First-principles data

compound  space group  system  method  remark  result  measured
SbTe  P-3m1, #164  -  r2SCAN+rVV10  -  average on-site force constant of Sb 74 N/m; average on-site force constant of Te 65 N/m  -
BaGa2Sb2  Pnma  (100) surface, ending in GaSb over Sb, from the bulk band edges  HSE  -  surface EA 4.23 eV  -
ZrTa  P4/nmm, #129  -  r²SCAN  -  DOS at E_F with SOC 1.24 per eV per atom; cohesive energy including spin-orbit coupling 6.45 eV/atom  -
CrTiO4  P2/c  -  r2SCAN+U shifted to the HSE06 gap  -  theoretical onset–gap separation (E_onset − E_gap) 0.15 eV; E_onset (direct absorption, α = 10/μm) 1.77 eV; absorption coefficient at 589 nm from direct transitions 28 per μm; photovoltaic efficiency limit of a 0.5 μm film from direct optical transitions 25.1 %  -
Rb4Ce3PuTe8  R-3m, #166  -  r2SCAN+rVV10  -  hull distance 0.0 meV atom⁻¹; cohesive energy per atom 4.12 eV/atom; calculated density 5.33 g/cc  -
MgSc2S4  Fd-3m  -  r²SCAN  -  √⟨u²⟩ per Cartesian component for Mg at 0 K 0.058 Å; √⟨u²⟩ per Cartesian component for Sc at 0 K 0.048 Å; √⟨u²⟩ per Cartesian component for S at 0 K 0.051 Å  -
SrCa3O4  Pm-3m  interstitial H  r2SCAN, against HSE06's band edges  -  donor transition level below the conduction band minimum 1.66 eV; acceptor CTL w.r.t. VBM 3.36 eV; energy separation between the deepest defect level and the nearest band edge 1.66 eV; defect formation energy of the +1 hydrogen interstitial at the valence band edge with respect to gaseous H2 -0.99 eV  -
RbCeP2S6  P21/c  -  r2SCAN+rVV10  -  nearest-neighbour bond length d(P–S) 2.00 Å; nearest-neighbour bond length d(Ce–S) 2.97 Å; nearest-neighbour bond length d(Rb–S) 3.29 Å  -
wülfingite (Zn(OH)2)  -  at 300 K  r²SCAN  -  κ_L along a 5.9 W m-1 K-1; b-axis lattice thermal conductivity 6.0 W m-1 K-1; lattice thermal conductivity along the c axis 6.1 W m-1 K-1  -
Mg2TcGa3  R-3m, #166  -  r²SCAN  -  ε_2 at 3 eV excluding the intraband (Drude) term 20; ε_2 at 5 eV excluding the intraband (Drude) term 12  -
amorphous Si52Ca29P11B8 oxide  -  -  r2SCAN+rVV10  a learned potential made the glass; this method failed its lab check; its conductivities tend to be low  Allen-Feldman thermal conductivity at 300 K 0.738 W m-1 K-1; thermal diffusivity coefficient at 300 K 0.390 mm²/s  -
CsTlHg2Sb2  P-3m1, #164  -  r²SCAN  -  shear modulus (VRH average) 12.36 GPa; Young's modulus (Voigt–Reuss–Hill average) 31.96 GPa; elastic constant C11 61.50 GPa; elastic constant C12 34.73 GPa; elastic constant C13 14.20 GPa; elastic constant C33 22.96 GPa  -
C12H10I3N2Sb  P-1, #2  -  r2SCAN+rVV10  -  bulk modulus B 16 GPa  -
Tl2Cr3Te6  C2/m  -  r2SCAN+rVV10  -  occupation n_6s per Tl atom 1.8; centroid of the occupied Tl 6s PDOS (E_F = 0) -5.30 eV; occupation n_6p per Tl atom 1.1; occupation n_3d per Cr atom 4.9; centroid of the occupied Cr 3d PDOS (E_F = 0) -2.11 eV; occupation n_5s per Te atom 1.8  -
CaRu2Se5  Pmmn, #59  -  r²SCAN  -  E_f -0.66 eV/atom  -
Ta6CrPt  I4/mmm  -  r²SCAN  -  theoretical E_g 0.00 eV  -
CuAlTe2  Pmn21, #31  -  MACE-MPA-0 (machine-learned potential)  -  ΔE relative to the I-42d configuration 59.55 meV atom⁻¹  -
Cs4Au6S5  P31m, #157  at 300 K  r2SCAN+rVV10  -  grain-interior phonon thermal conductivity parallel to a at 100 nm grain size 0.49 W m-1 K-1; lattice thermal conductivity along the b axis within a single 100 nm grain 0.49 W m-1 K-1; κ_L along c in a single 100 nm grain 0.34 W m-1 K-1  -
Y2Pd3AuSi4  P-4m2, #115  -  r²SCAN  -  electronic DOS at the Fermi energy 0.36 per eV per atom  -
zinc-blende GaSb  F-43m, #216  tellurium–beryllium complex (Te_Sb–Be_Ga)  HSE  -  binding energy of the complex (Fermi level at the valence band maximum, positive means attraction) 0.34 eV; binding energy of the complex (Fermi level in the middle of the gap, positive means attraction) 0.34 eV; binding energy of the complex (Fermi level at the conduction band minimum, positive means attraction) 0.34 eV; binding energy of the complex (neutral pair from neutral constituents, positive means attraction) 1.10 eV  -
La2Si2O7  C2/m, #12  nitrogen incorporated on the oxygen sublattice (N_O), site 2c at 0 0 0.5  r2SCAN with HSE06 band edges  -  zero-phonon line energy E_ZPL for capture of an electron by the defect with charge 0 3.84 eV; reorganisation energy λ for electron capture by a centre of charge 0 1.27 eV; avg. phonon energy (e⁻ capture at q = 0) 77 meV; lower bound on the Huang–Rhys factor S for electron capture in charge state 0 16.6; photoluminescence peak energy for radiative recombination of a conduction-band electron with the defect in charge state 0 2.57 eV  -
CsRb6Au2O  P1  -  r²SCAN  -  occupation n_5p per Cs atom 6.0; centroid of the occupied Cs 5p PDOS (E_F = 0) -10.86 eV; occupation n_4p per Rb atom 6.0; centroid of the occupied Rb 4p PDOS (E_F = 0) -12.89 eV; occupation n_5d per Au atom 9.9; centroid of the occupied Au 5d PDOS (E_F = 0) -3.96 eV  -
LaY2N3  P4/nmm, #129  -  r²SCAN  -  modulus of elasticity in shear 83 GPa; elastic modulus (E) 204 GPa  -
RbLa2CuSe4  Cmcm, #63  -  r2SCAN+rVV10  -  electron effective mass m* 0.74 m_e  -
LaHfTaN3  P21/m  -  r²SCAN  -  R(450 nm) 34 %; R(550 nm) 35 %; R(633 nm) 36 %; R(650 nm) 37 %  -
Ti6CrFe5N2  Imma, #74  (010) facet  r²SCAN  -  surface energy per unit area 2.60 J/m2  -
Ba2GaGeN  P21/m  -  HSE06 + spin-orbit coupling  -  σ/τ in the direction of maximum conductivity at zero doping and T = 300 K 0.0069 ×10¹⁸ per Ω m s; σ/τ in the direction of maximum conductivity at zero doping and T = 600 K 0.66 ×10¹⁸ per Ω m s; σ/τ in the direction of maximum conductivity at zero doping and T = 900 K 3.7 ×10¹⁸ per Ω m s; σ/τ (no doping, second principal direction, T = 300 K) 0.0016 ×10¹⁸ per Ω m s; σ/τ (no doping, second principal direction, T = 600 K) 0.15 ×10¹⁸ per Ω m s; σ/τ (no doping, second principal direction, T = 900 K) 0.83 ×10¹⁸ per Ω m s  -
KInCr2O8  R-3, #148  -  r2SCAN shifted to the HSE06 gap  -  E_onset (direct absorption, α = 1/μm) 4.11 eV; theoretical onset–gap separation (E_onset − E_gap) 0.05 eV; E_onset (direct absorption, α = 10/μm) 4.26 eV; absorption coefficient at 589 nm from direct transitions 0.00 per μm; photovoltaic efficiency limit of a 0.5 μm film from direct optical transitions 0.0 %  -
Mn2TaGa  P4/mmm, #123  -  r²SCAN  -  E_f -0.12 eV/atom  -
IrCuO3  C2/m, #12  -  PBEsol+DMFT  -  maximum dynamically screened moment of a d shell in the paramagnetic state 0.900 μ_B; max. d-shell μ_inst 0.985 μ_B  -
Sc4O  Cmce  (010) surface, ending in Sc over Sc and O  r²SCAN  -  mean in-plane tensile surface stress 0.4 N/m  -
MoO3  I23, #197  -  r2SCAN+U  -  frequency of the most intense infrared-active mode 731 cm-1; IR intensity of the strongest mode 5988 km/mol per formula unit; volume-normalized sum of all IR mode intensities 143.89 km/mol per Å³; strongest IR peak intensity normalized to the sum of all IR intensities 78 %; highest Γ-point phonon frequency without LO–TO splitting 1005 cm-1  MoO3 (Pnma): highest zone-centre phonon = 996 cm⁻¹ (298 K, b_u Mo-O1 stretch, infrared spectroscopy)